DFT-r2SCAN run on MgZr5Zn4 [P4/mmm] finished: density of states at the Fermi level = 0.24 per eV per atom
DFT-r2SCAN run on La3PtSi2 [Pnma] finished: density of states at the Fermi level = 0.46 per eV per atom